r2SCAN meta-GGA predicts that Mg₃Au₃Ga₂ (space group C2/m) has a plasma frequency of 7.14 eV, a rms Fermi velocity of 10.4 ×10⁵ m/s, a resistivity times mean free path of 10.9 ×10⁻¹⁶ Ω m², a lowest plasma frequency of 6.92 eV, a highest plasma frequency of 7.39 eV and a resistivity times mean free path along best axis of 10.2 ×10⁻¹⁶ Ω m². r²SCAN+U+rVV10 gives Tl₂Fe(CO₃)₂ (space group C2/m) a distance to the next valence band of its spin of 1.43 eV. r²SCAN+rVV10 gives Ac3SbS6 (space group Cmc21) a volume of 29.5 Å³/atom. HSE06 hybrid DFT gives interstitial Cl (Clᵢ) in LaO glass (atomic ratio La:O = 40:60) (remark: this method missed its lab check; a learned potential made the glass) a standard deviation over sites of the vertical level above valence band (charge 0 to -1) of 0.29 eV. r²SCAN+SOC gives ordered W₀.₄Mo₀.₆ (space group R3̄m) a calculated band gap of 0.00 eV. r²SCAN+rVV10 gives Cs₄AgI₃ (space group Cmmm) a formation energy of -1.26 eV/atom. r²SCAN+rVV10 gives Na₃Sn₄S₈ (space group P2/m) a magnetic moment of 0.00 μB/atom. DFT (PBEsol) gives Nb2CrMn (space group Fm-3m) (+2% uniaxial strain along [001]) a calculated band gap of 0.00 eV. r²SCAN+U gives Zn2Fe(PO4)2·4H2O (space group P21/c) a gap slope with pressure of 13.5 meV/GPa, a calculated gap slope with log volume of -0.76 eV, a calculated least direct gap slope with log volume of -0.88 eV, a log moment slope with log volume of 0.00 and a hydrostatic bulk modulus of 56.4 GPa. r²SCAN and r²SCAN+rVV10 predicts that HgAsP (space group R3m) has a highest polar longitudinal frequency of 428 cm-1. r²SCAN + SOC predicts that conduction electrons in Hg₃SiS₂F₆ (space group P3̄m1) has a highest power factor over relaxation time (300 K) of 3.7 ×10¹⁰ W/(m K² s), a highest power factor over relaxation time (600 K) of 9.8 ×10¹⁰ W/(m K² s) and a highest power factor over relaxation time (900 K) of 17 ×10¹⁰ W/(m K² s). r2SCAN meta-GGA predicts that Sr2CaRh2 (space group Immm) has a states at the Fermi level of 0.44 per eV per atom. r²SCAN with HSE06's shift gives Ge–As–P–Se glass (11 at.% Ge, 9 at.% As, 12 at.% P and 68 at.% Se) (remark: a learned potential made the glass; this method failed a lab check: Tauc gap, between like materials) a calculated Tauc gap of 1.482 eV. r²SCAN+SOC gives TaNb₂Mo₃(010) surface (space group Cmm2) (t_film = 11.4 Å) (remark: doubtful: it includes the strain energy of another functional's geometry) a surface energy of 2.68 J/m2. HSE06 + SOC predicts that orthorhombic dibismuth triselenide has a undoped conductivity over relaxation time (a, 600 K) of 0.00043 ×10¹⁸ per Ω m s, a undoped conductivity over relaxation time (a, 900 K) of 0.016 ×10¹⁸ per Ω m s, a undoped conductivity over relaxation time (b, 600 K) of 0.00087 ×10¹⁸ per Ω m s, a undoped conductivity over relaxation time (b, 900 K) of 0.036 ×10¹⁸ per Ω m s, a undoped conductivity over relaxation time (c, 600 K) of 0.00084 ×10¹⁸ per Ω m s and a undoped conductivity over relaxation time (c, 900 K) of 0.031 ×10¹⁸ per Ω m s. r2SCAN meta-GGA gives Ag5BiF8 (space group I-4) (remark: without LO-TO splitting) a highest zone-center phonon of 387 cm-1.